DFT-PBEsol run on TlAgF6 in P-1 finished: total spin moment = 0.00 μB per formula unit
DFT-r2SCAN run on Nb15VMn15Be in R3m finished: total spin moment = 0.00 μB per formula unit
WC run on NiBr2 in R-3m (remark: other calculations of this phase find no net moment) finished: total spin moment = 2.00 μB per formula unit
r2SCAN+rVV10 run on Y2O2IBr in P4mm finished: total spin moment = 0.00 μB per formula unit
DFT-HSE06 run on Sr2WO5 in Pnma finished: total spin moment = 0.00 μB per formula unit
r2SCAN+U run on tetragonal zircon BiVO4 finished: total spin moment = 0.00 μB per formula unit
HSEsol run on Li2AuAs in Cmcm finished: total spin moment = 0.00 μB per formula unit
DFT-r2SCAN run on Ag16Hg7AlRuSi7O32 in Cmm2 (remark: the magnetic order is undecided) finished: total spin moment = 3.00 μB per formula unit